{"compound": "orthorhombic BiLiSnTe₃", "space_group": "Imm2, #44", "method": "r2SCAN+rVV10", "magnetic moment [μB/formula unit]": 0.00}
{"compound": "orthorhombic La₂NiZn", "space_group": "Amm2, #38", "method": "r2SCAN meta-GGA", "magnetic moment [μB/formula unit]": 0.00}
{"compound": "C-type O₃Y₂", "method": "r2SCANh", "magnetic moment [μB/formula unit]": 0.00}
{"compound": "tetragonal Ni₂Si₂U", "space_group": "I4/mmm, #139", "method": "r2SCAN meta-GGA", "remark": "doubtful: the cells may be in different spin or electronic states, so their differences needn't come from the stated change", "magnetic moment [μB/formula unit]": 0.34}
{"compound": "trigonal HLi₄N", "space_group": "P3m1, #156", "method": "r2SCAN meta-GGA", "magnetic moment [μB/formula unit]": 0.00}
{"compound": "orthorhombic AlFe₁₄Ga", "space_group": "Cmmm, #65", "method": "r2SCAN meta-GGA", "magnetic moment [μB/formula unit]": 35.95}
{"compound": "hexagonal Ir₃Ni", "space_group": "P6₃/mmc, #194", "method": "r2SCAN meta-GGA", "magnetic moment [μB/formula unit]": 2.66}
{"compound": "Th3P4-type Sb₄Th₃", "method": "HSE06 hybrid DFT", "magnetic moment [μB/formula unit]": 0.00}